Simulation summary

C12H12FeN10O2 [P21/c] | r2SCAN+rVV10 | mean electron effective mass: 5.50 electron masses
V3O5F [Pc] | r2SCAN+U | electron density of states mass: 5.8 m_e | effective density of conduction states at 300 K: 3.5e+20 per cm³ | distance to the next conduction band of its spin: 0.00 eV | distance to the conduction bottom of the other spin: 1.04 eV | hole mass: 14 m_e | hole density of states mass: 12 m_e
SnPt5 [C2/m] | hybrid DFT (HSE06) | lowest optical phonon at the zone centre (negative if imaginary): 63.20 cm⁻¹
BeZn3SeTe3 [Pmm2] | PET-OMat-S (machine-learned potential) | volume: 26.2 Å³ per atom
MnP-type NiSi(100) surface, Si-terminated, with 2 Ni beneath | DFT (r2SCAN) | work function: 4.92 eV [measured: NiSi (Pnma): work function = 4.84 eV]
ThBi2O4Se [P4/mmm] | DFT (r2SCAN) | energy above hull: 34 meV/atom | cohesive energy: 5.24 eV/atom | density: 9.51 g/cm³ | formation energy with spin-orbit coupling: -2.081 eV/atom
cubic ZnTe, aluminum-chlorine pair (AlZn–ClTe) | hybrid DFT (HSE06) (remark: Al_Zn–Cl_Te(-2) can rearrange into a lower defect; the host may rearrange around Al_Zn–Cl_Te(-2); Al_Zn–Cl_Te can rearrange into a lower defect) | metastable transition level above valence band (-1/-2): 1.87 eV | metastable transition level below conduction band (-1/-2): 0.36 eV
Zn2RhY3 [P4/mmm], neutral antisite zinc on the yttrium sublattice (ZnY) (14-fold site), pure-element reservoirs, 24-atom supercell | MACE-MPA-0 (machine-learned potential) | formation energy: 0.95 eV
AlFeB(170) surface [Cmcm] | DFT (r2SCAN) | work function: 4.52 eV
Mo4W2TaTi [R-3m] | MS-PBEl | density of states within about 0.2 eV of the Fermi level: 0.582 states/eV per atom
ZrHfO4 [Pc], lanthanum-titanium pair (LaZr–TiHf), modeled as an ordered alloy | hybrid DFT (HSE06) (remark: shallow levels aren't counted) | lowest stable charge: -3 e
LaCo2SiC [Cmcm] | DFT (r2SCAN) | resistivity times mean free path along worst axis: 53.3 ×10⁻¹⁶ Ω m²
NaAuO2 [Cmcm], electrons | HSE06 with spin–orbit coupling | Seebeck coefficient at 900 K (doping 1e+18 per cm³): -707 μV/K | Seebeck coefficient at 900 K (doping 1e+19 per cm³): -509 μV/K | Seebeck coefficient at 900 K (doping 1e+20 per cm³): -313 μV/K | Seebeck coefficient at 900 K (doping 1e+21 per cm³): -140 μV/K
anti-Ruddlesden-Popper Ca4Sb2O, native antimony interstitial (Sb(i)), at the chemical potential limit most favorable to the defect | r2SCAN+rVV10 with HSE06 band edges | formation energy with Fermi level in mid gap: 2.49 eV
SrMg2NSb [P4/mmm] | DFT-PBEsol | elastic Debye temperature: 399.3 K
Zn4RuNi5 [P4/mmm] | DFT (r2SCAN) | formation energy: -0.16 eV per atom